Simulation summary

With r2SCAN, we obtain for Mg1 O5 Si1 Ti1 (Cc, No. 9) a lattice vibrational entropy at 50 K of 4.8 J/(mol K), a lattice vibrational entropy at 100 K of 23.2 J/(mol K), a lattice vibrational entropy at 200 K of 74.4 J/(mol K), a lattice vibrational entropy at 298 K of 122.4 J/(mol K), a lattice vibrational entropy at 600 K of 233.6 J/(mol K) and a lattice vibrational entropy at 1000 K of 328.0 J/(mol K).